Q: What does DFT (r2SCAN) give for Ru₇Ni in Fm-3m?
A: The longitudinal acoustic velocity (polycrystalline average) is 6.864 km/s, the speed of sound (shear waves, polycrystal) is 3.920 km/s and the elastic Debye temperature θD is 547.6 K.

Task: estimate the PET-OMat-S (machine-learned potential) result for EuPt4Ag in F-43m (remark: not the ground state).
Answer: longitudinal acoustic velocity (polycrystalline average) 3.689 km/s, speed of sound (shear waves, polycrystal) 1.811 km/s and elastic Debye temperature θD 228.5 K

Q: What does DFT (PBEsol) give for InGa₃Al₂N₆ in Pmm2?
A: The longitudinal acoustic velocity (polycrystalline average) is 7.527 km/s, the speed of sound (shear waves, polycrystal) is 4.211 km/s and the elastic Debye temperature θD is 615.4 K.

Task: estimate the DFT (PBEsol) result for GeSi11 in Pmm2.
Answer: longitudinal acoustic velocity (polycrystalline average) 8.151 km/s, speed of sound (shear waves, polycrystal) 4.838 km/s and elastic Debye temperature θD 585.1 K

Q: What does DFT (r2SCAN) give for δ-tungsten mononitride in P-6m2?
A: The longitudinal acoustic velocity (polycrystalline average) is 6.323 km/s, the speed of sound (shear waves, polycrystal) is 3.353 km/s and the elastic Debye temperature θD is 513.6 K.

Q: What does PET-OMAD-S (machine-learned potential) give for Ga₆SbAs₅ in Cm?
A: The longitudinal acoustic velocity (polycrystalline average) is 4.264 km/s, the speed of sound (shear waves, polycrystal) is 2.378 km/s and the elastic Debye temperature θD is 273.5 K.

Task: estimate the DFT (PBEsol) result for Cs₂KAl₃Bi₃H₃ in R3.
Answer: longitudinal acoustic velocity (polycrystalline average) 2.952 km/s, speed of sound (shear waves, polycrystal) 1.711 km/s and elastic Debye temperature θD 185.7 K

Task: estimate the DFT (PBEsol) result for TiNb₂Mo₃ in Amm2.
Answer: longitudinal acoustic velocity (polycrystalline average) 5.778 km/s, speed of sound (shear waves, polycrystal) 2.711 km/s and elastic Debye temperature θD 360.2 K